With r2SCAN+rVV10, we obtain for CoMnSe3 (space group P-3) a formation energy of -0.5 eV per atom. Calculations on monoclinic Li2O3Sn (space group C2/c) with DFT (r2SCAN) yield a formation energy of -2.1 eV per atom. With DFT (r2SCAN), we obtain for Rb2PbZr3O8 (space group R3m) a formation energy of -2.9 eV per atom. Calculations on Ti5In2Ga (space group I4/mmm) with DFT (r2SCAN) yield a formation energy of -0.3 eV per atom.